compound	space group	method	min. optical phonon freq. at Γ (imag. as negative) [cm-1]
SrPd2In	R-3m	MACE-MPA-0 (machine-learned potential)	69.77